Computed values

Calculations on B2 MnNi (Pm-3m, cubic) (uniaxially strained by +1% along [001]) with PBEsol+SOC yield a net moment of 2.14 μB per atom.
With DFT-HSE06, we obtain for NiCdRbCsF6 (F-43m, cubic) (ferromagnetic) (remark: doubtful: it includes the strain energy of another functional's geometry) an energy of formation of -2.60 eV per atom.
Calculations on divanadium phosphide (Pnma, orthorhombic) with DFT-r2SCAN yield an electron phonon coupling lambda of 0.57, a three lowest branches share of lambda of 15 %, a superconducting temperature of 3.5 K, a superconducting temperature anisotropic of 3.5 K, a superconducting temperature by McMillan's formula of 3.8 K and a superconducting temperature by Allen and Dynes formula of 3.9 K.
Calculations on Pu3BaRb4O12 (Im-3m, cubic) with DFT-r2SCAN yield a calculated band gap of 0.41 eV.
With r²SCAN+rVV10 with HSE06 band edges, we obtain for the V_Cd defect in CdAg2SiTe2Se2 (C2, monoclinic) (optimal growth conditions for forming the defect) a formation energy with Fermi level in mid gap of 0.82 eV.
With DFT-HSE06, we obtain for spiroffite-type Co2Te3O8 a volume of 14.8 Å³ per atom.
With r²SCAN+rVV10, we obtain for BaC2O4·2H2O (P21/c, monoclinic) a rms displacement at 298 K (Ba, a) of 0.117 Å, a rms displacement at 298 K (Ba, b) of 0.094 Å, a rms displacement at 298 K (Ba, c) of 0.106 Å, a rms displacement at 298 K (H, a) of 0.172 Å, a rms displacement at 298 K (H, b) of 0.172 Å and a rms displacement at 298 K (H, c) of 0.188 Å.
Calculations on TaHf2C3 (Pnma, orthorhombic) with DFT-r2SCAN (remark: metallic, and in good metals electrons carry most of the heat) yield a bulk over shear modulus of 1.27, a longitudinal sound speed of 6.54 km/s, a transverse sound speed of 4.05 km/s, a mean sound speed of 4.47 km/s, a Debye temperature of 582 K and a minimum lattice thermal conductivity of 1.6 W/(m K).
Calculations on F-43m GaN(110) covered by Im-3m Fe(110), coincidence cell 2 with r²SCAN+rVV10 yield a shortest distance across of 1.90 Å and an interface dipole of 0.780 eV.
With HSE06, with r²SCAN's spin-orbit correction, we obtain for BiSbS3 (Pnma, orthorhombic) (wavelength: 980, thickness: 1500, diameter: 30, bias: 3, gap: HSE06, bands: hse06, hole mobility: 5.2) (remark: with an input set by hand) a calculated band gap in the photodiode of 1.31 eV.
With DFT (LDA), we obtain for AuBaP (P63/mmc, hexagonal) an energy of formation of -0.95 eV per atom.
Calculations on PtMo (Pmma, orthorhombic) with DFT-r2SCAN yield a plasma energy (a) of 5.4 eV, a plasma energy (b) of 6.4 eV and a plasma energy (c) of 3.6 eV.
Calculations on MgAu5As (P4/mmm) with DFT-r2SCAN yield a reflectance (450 nm) of 59 %, a reflectance (550 nm) of 69 %, a reflectance (633 nm) of 75 % and a reflectance (650 nm) of 77 %.
Calculations on Ti2HfO5 (Cmcm, orthorhombic) with r²SCAN+U yield an energy of formation of -3.40 eV per atom.
With DFT-r2SCAN, we obtain for AgZrMg4 (P4/mmm, tetragonal) a width of hyperbolic range of 0.00 eV and a mean interband ε2 from 800 to 2500 nm of 40.
With DFT-r2SCAN, we obtain for NpCaS3 (Pnma, orthorhombic) a site moments (Np) of 2.94 μB.
Calculations on NpYLaO6 (P-31c, trigonal) with DFT-r2SCAN yield an energy of formation of -3.49 eV per atom.
With DFT-PBEsol, we obtain for TlK2AsI6 (R3, rhombohedral) a volume of 42.1 Å³ per atom.
With DFT-r2SCAN, we obtain for MgHf2C (R-3m) a states at Fermi level with spin-orbit coupling of 0.51 per eV per atom and a cohesive energy with spin-orbit coupling of 5.90 eV/atom.
Calculations on spinel ZIS (temperature: 900, bands: hse06, carriers: holes, doping: 19) with AMSET without the carriers' screening of phonons (r²SCAN's bands fitted to HSE06's, with spin-orbit coupling) yield a mobility of holes at 900 K by AMSET of 1 cm²/(V s), a mobility of holes at 900 K by AMSET along the second-best axis of 1 cm²/(V s), a share of polar phonons in the pure crystal's scattering of holes at 900 K of 94 %, a rate at which polar phonons scatter holes in the pure crystal at 900 K of 475.3 per ps, a mobility with 10¹⁹ holes per cm³ at 900 K by AMSET of 1 cm²/(V s) and a conductivity with 10¹⁹ holes per cm³ at 900 K by AMSET of 2 S/cm.
Calculations on LaNi4CuGa2 (R-3m) with DFT-r2SCAN yield a nearest neighbours (Ni–Cu) of 2.33 Å, a nearest neighbours (Ni–Ga) of 2.40 Å and a nearest neighbours (La–Ni) of 2.99 Å.
With DFT-r2SCAN, we obtain for Ga2Ag2MgCa (P-3m1, trigonal) a states at the Fermi level per eV per atom of its element (Ca 3d) of 0.44, a states at the Fermi level per eV per atom of its element (Ag 4d) of 0.058, a states at the Fermi level per eV per atom of its element (Ga 4s) of 0.034 and a states at the Fermi level per eV per atom of its element (Ga 4p) of 0.64.
With DFT-r2SCAN, we obtain for Sn4Sr (Cmcm, orthorhombic) a width of hyperbolic range of 0.00 eV and a mean interband ε2 from 800 to 2500 nm of 62.
Calculations on MgCuRbCl6 (C2, monoclinic) with r²SCAN+rVV10 yield a mean electron mass of 3.50 electron masses.
Calculations on boron monoselenide (R-3m, rhombohedral) with DD-r²SCANH (remark: doubtful: the cell may not be fully relaxed) yield a calculated smallest direct gap of 4.077 eV.
With r²SCAN+rVV10, we obtain for Sb2SeSI2 (Pm, monoclinic) a calculated least direct gap of 1.40 eV and a calculated band gap with spin-orbit coupling of 1.24 eV.
With r²SCAN with HSE06 band edges, we obtain for N vacancy in Zn2GeSiN4 (I-4) (in equilibrium with the phases into which the crystal would decompose) a formation energy with Fermi level in mid gap of 2.38 eV.
With DFT-r2SCAN, we obtain for PtNiMnNb (Pmmm, orthorhombic) a unscreened plasma energy of free electrons of 3.89 eV, a least unscreened plasma energy over polarisations of 3.41 eV, a lowest plasmon of 14.53 eV, a sunlight absorbed by an opaque piece of 40 %, a daylight through a 10 nm film of 12 % and a width of hyperbolic range of 0.00 eV.
With r²SCAN+SOC, we obtain for hole carriers in HfMg6S8 (Fm-3m, cubic) a Seebeck coefficient at 300 K (doping 1e+18 per cm³) of 621 μV/K, a Seebeck coefficient at 300 K (doping 1e+19 per cm³) of 424 μV/K, a Seebeck coefficient at 300 K (doping 1e+20 per cm³) of 232 μV/K and a Seebeck coefficient at 300 K (doping 1e+21 per cm³) of 87 μV/K.
Calculations on C3HClS3 (P21/c, monoclinic) with r²SCAN+rVV10 yield an elastic constant (C46) of 1.5 GPa.
Calculations on the F_i defect in a-Hf18.18Si18.18O45.45N18.18 with DFT-HSE06 (remark: this method missed its lab check in oxides; a learned potential made the glass; only 3 of 6 sites gave a value) yield a standard deviation over sites of the vertical level above valence band (charge 0 to -1) of 0.29 eV.
Calculations on P-3m1 MgBe2N2(0001) covered by P-3m1 TiTe2(0001) with r²SCAN+rVV10 yield a shortest distance across of 3.13 Å and an interface dipole of 0.51 eV.